Calculated properties

Zn2TiSnO6 [R3] by HSE06+BSE -> exciton binding energy (lowest direct state) 0.810 eV, lowest bright exciton energy 4.068 eV, n(589 nm) with excitonic effects 2.215
SrSnV₂O₈ (strontium tin vanadium oxide) [P3̄m1], biaxially strained by -3% in the (112̄0) plane by HSE06+BSE -> exciton binding energy (lowest direct state) 1.730 eV, lowest bright exciton energy 3.815 eV, n(589 nm) with excitonic effects 1.968
CuSnCl₃ (copper tin chloride) [Pm] by HSE06+BSE -> exciton binding energy (lowest direct state) 0.709 eV, lowest bright exciton energy 2.792 eV, n(589 nm) with excitonic effects 2.216
SrO₂ (strontium oxide) [I4/mmm], P = 9 GPa by HSE06+BSE -> exciton binding energy (lowest direct state) 1.322 eV, n(589 nm) with excitonic effects 1.900
GaNbO₄ (gallium niobium oxide) [C2/m] by HSE06+BSE -> exciton binding energy (lowest direct state) 1.017 eV, lowest bright exciton energy 4.676 eV, n(589 nm) with excitonic effects 2.153
3R delafossite CuYO₂ by HSE06+BSE -> exciton binding energy (lowest direct state) 0.939 eV, lowest bright exciton energy 3.571 eV, n(589 nm) with excitonic effects 2.351
HfSrP₂O₈ [C2/m] by HSE06+BSE -> exciton binding energy (lowest direct state) 1.200 eV, lowest bright exciton energy 5.590 eV, n(589 nm) with excitonic effects 1.780
C2H3AuClN [P21/m] by G0W0+BSE -> exciton binding energy (lowest direct state) 1.213 eV, lowest bright exciton energy 4.687 eV, n(589 nm) with excitonic effects 1.882
KNbO3 [R-3] by HSE06+BSE -> exciton binding energy (lowest direct state) 1.341 eV, lowest bright exciton energy 4.498 eV, n(589 nm) with excitonic effects 2.066 [lab value: KNbO3 (amorphous): refractive index = 2.119 (barrier layer amorphised by He ion implantation, waveguide mode profiling)]
H₄PF [P4̄3m] by G0W0+BSE -> exciton binding energy (lowest direct state) 0.810 eV, lowest bright exciton energy 6.657 eV, n(589 nm) with excitonic effects 1.827
SiH8 [I-4m2], at 2 GPa by G0W0+BSE -> exciton binding energy (lowest direct state) 1.792 eV, lowest bright exciton energy 8.834 eV, n(589 nm) with excitonic effects 1.623
AlSr₂O₃H [I4mm] by HSE06+BSE -> exciton binding energy (lowest direct state) 0.629 eV, lowest bright exciton energy 5.263 eV, n(589 nm) with excitonic effects 2.024
LiNbO3-type TiMgO₃ [R3c] by G0W0+BSE -> exciton binding energy (lowest direct state) 1.038 eV, lowest bright exciton energy 5.082 eV, n(589 nm) with excitonic effects 2.126 [lab value: TiMgO3 (geikielite (hexagonal), R-3): refractive index = 2.19 (mean index)]
AlBN₂ [Cm], biaxially strained by -0.5% in the (010) plane by HSE06+BSE -> exciton binding energy (lowest direct state) 0.581 eV, n(589 nm) with excitonic effects 2.295
isokite (MgCaPO₄F), applied [100]–[010] shear of +1.12% by HSE06+BSE -> exciton binding energy (lowest direct state) 1.033 eV, n(589 nm) with excitonic effects 1.700 [lab value: unstrained MgCaPO4F (isokite, C2/c): refractive index = 1.594 (at 589 nm, monoclinic)]
KAg₂AlF₆ (potassium silver aluminum fluoride) [Fm3̄m] by HSE06+BSE -> exciton binding energy (lowest direct state) 2.696 eV
CaWO₄ (calcium tungsten oxide) [I4₁/a] by HSE06+BSE -> exciton binding energy (lowest direct state) 1.499 eV, lowest bright exciton energy 4.648 eV, n(589 nm) with excitonic effects 2.018 [lab value: refractive index = 1.92 (tetragonal, anisotropic)]
PbLa2SnO6 [R3] by HSE06+BSE (remark: doubtful) -> exciton binding energy (lowest direct state) 0.420 eV, lowest bright exciton energy 3.500 eV, n(589 nm) with excitonic effects 2.362
CaMgF₄ (calcium magnesium fluoride) [I4₁/a] by HSE06+BSE -> exciton binding energy (lowest direct state) 1.379 eV, lowest bright exciton energy 7.990 eV, n(589 nm) with excitonic effects 1.466
TiZrO4 [C2/m] by HSE06+BSE -> exciton binding energy (lowest direct state) 0.874 eV, lowest bright exciton energy 4.078 eV, strong-absorption onset (α = 10 μm⁻¹) 3.955 eV, spectral reflectance at 589 nm 15.16 %, RI at 589 nm 2.276 [lab value: TiZrO4 (Pbcn): refractive index = 2.2 (film, at 500 nm)]
TlScGeBr₆ [P312] by HSE06+BSE -> exciton binding energy (lowest direct state) 0.848 eV, lowest bright exciton energy 2.867 eV, n(589 nm) with excitonic effects 2.447
Cs₃SbF₆ [R3], lattice fixed to that of Rb₃SbF₆ by HSE06+BSE -> exciton binding energy (lowest direct state) 1.645 eV, lowest bright exciton energy 4.355 eV, n(589 nm) with excitonic effects 1.733
In2F3 [C2/m], -0.75% biaxial strain in the (001) plane by HSE06+BSE -> exciton binding energy (lowest direct state) 0.494 eV, lowest bright exciton energy 2.330 eV
ordered Si₀.₅Ge₀.₅S₂ [I4̄], biaxially strained by -3% in the (100) plane by HSE06+BSE -> exciton binding energy (lowest direct state) 0.461 eV, lowest bright exciton energy 3.410 eV, n(589 nm) with excitonic effects 2.532